Simulation summary

formula & symmetry & functional & remark & result & measured \\
\hline
SrCaSi & P4/nmm & r2SCAN & - & energy above the convex hull 60 meV atom⁻¹; E$_{coh}$ 3.34 eV/atom; ρ$_{calc}$ 2.57 g/cc & - \\
LiPaBr$_6$ & C2/m & r²SCAN+rVV10 & - & energy above the convex hull 0.0 meV atom⁻¹; E$_{coh}$ 3.79 eV/atom; ρ$_{calc}$ 4.76 g/cc; DFT+SOC formation energy -1.632 eV/atom & - \\
K2YNb5O15 & P4/mbm & r2SCAN & - & energy above the convex hull 33 meV atom⁻¹; E$_{coh}$ 6.47 eV/atom; ρ$_{calc}$ 4.71 g/cc & - \\
ZnIn$_2$Se$_4$ & P3m1 & r²SCAN+rVV10 & - & energy above the convex hull 64 meV atom⁻¹; E$_{coh}$ 3.21 eV/atom; ρ$_{calc}$ 5.56 g/cc & ZnIn2Se4 (tetragonal): density = 5.36 g/cm³ (directly measured) \\
Cu$_2$Mg(PO$_4$)$_2$ & P1 & r²SCAN+U & - & energy above the convex hull 0.0 meV atom⁻¹; ρ$_{calc}$ 3.99 g/cc & - \\
RaSrCaMoO$_6$ & F$\bar{4}$3m & r2SCAN & - & energy above the convex hull 43 meV atom⁻¹; E$_{coh}$ 5.67 eV/atom; ρ$_{calc}$ 6.17 g/cc; DFT+SOC formation energy -2.869 eV/atom & - \\
Cs2Li2USe4 & C2/m & r²SCAN+rVV10 & - & energy above the convex hull 0.0 meV atom⁻¹; E$_{coh}$ 3.98 eV/atom; ρ$_{calc}$ 5.29 g/cc; DFT+SOC formation energy -1.576 eV/atom & - \\
FrBO$_2$ & R$\bar{3}$c & r2SCAN & - & energy above the convex hull 0.0 meV atom⁻¹; ρ$_{calc}$ 5.47 g/cc; DFT+SOC formation energy -2.379 eV/atom & - \\
Sr3NiScO6 & C2/c & r²SCAN+U & - & energy above the convex hull 0.0 meV atom⁻¹; ρ$_{calc}$ 5.27 g/cc & - \\
K$_4$SiO$_4$ & P2$_1$/c & r2SCAN & - & energy above the convex hull 0.0 meV atom⁻¹; E$_{coh}$ 4.37 eV/atom; ρ$_{calc}$ 2.62 g/cc & - \\
SmZrF$_7$ & P2$_1$/c & r2SCAN & 4f levels left out & energy above the convex hull 21 meV atom⁻¹; ρ$_{calc}$ 4.37 g/cc & - \\
Cs$_2$LiBiCl$_6$ & Fm$\bar{3}$m & r²SCAN+rVV10 & - & energy above the convex hull 0.0 meV atom⁻¹; E$_{coh}$ 3.30 eV/atom; ρ$_{calc}$ 3.99 g/cc; DFT+SOC formation energy -1.891 eV/atom & - \\
MgMn$_6$(PO$_4$)$_6$ & P1 & r²SCAN+U & - & energy above the convex hull 94 meV atom⁻¹; ρ$_{calc}$ 3.14 g/cc & - \\
VBO3 & P21/m & r²SCAN+U & - & energy above the convex hull 45 meV atom⁻¹; ρ$_{calc}$ 3.85 g/cc & - \\
KTl$_2$WCl$_8$ & P2/m & r²SCAN+U+rVV10 & - & energy above the convex hull 99 meV atom⁻¹; ρ$_{calc}$ 4.22 g/cc & - \\
K$_6$Zn$_3$F$_{14}$ & P3 & r2SCAN & - & energy above the convex hull 76 meV atom⁻¹; E$_{coh}$ 3.52 eV/atom; ρ$_{calc}$ 2.86 g/cc & - \\
NaMgBO3 & C2/c & r2SCAN & - & energy above the convex hull 0.0 meV atom⁻¹; E$_{coh}$ 5.54 eV/atom; ρ$_{calc}$ 2.97 g/cc & - \\
Ba2Cu5F14 & C2/c & r²SCAN+U & - & energy above the convex hull 0.0 meV atom⁻¹; ρ$_{calc}$ 5.16 g/cc & - \\
RbNaRuO$_3$ & C2/c & r2SCAN & - & energy above the convex hull 57 meV atom⁻¹; E$_{coh}$ 4.19 eV/atom; ρ$_{calc}$ 4.74 g/cc & - \\
C$_{16}$H$_{16}$N$_6$ & P2$_1$/c & r²SCAN+rVV10 & - & energy above the convex hull 168 meV atom⁻¹; E$_{coh}$ 5.03 eV/atom; ρ$_{calc}$ 1.50 g/cc & - \\
C$_{12}$H$_{17}$N$_4$O$_6$P & Pmn2$_1$ & r²SCAN+rVV10 & - & energy above the convex hull 187 meV atom⁻¹; E$_{coh}$ 4.77 eV/atom; ρ$_{calc}$ 1.61 g/cc & - \\
Li$_6$BiP & R$\bar{3}$m & r2SCAN & - & energy above the convex hull 60 meV atom⁻¹; E$_{coh}$ 2.55 eV/atom; ρ$_{calc}$ 3.66 g/cc; DFT+SOC formation energy -0.643 eV/atom & - \\
BaCu & R$\bar{3}$m & r²SCAN+rVV10 & - & energy above the convex hull 0.0 meV atom⁻¹; E$_{coh}$ 3.20 eV/atom; ρ$_{calc}$ 4.79 g/cc & - \\
GaC$_5$NH$_5$I$_3$ & P$\bar{1}$ & r²SCAN+rVV10 & - & energy above the convex hull 135 meV atom⁻¹; E$_{coh}$ 4.36 eV/atom; ρ$_{calc}$ 3.19 g/cc; DFT+SOC formation energy -0.195 eV/atom & - \\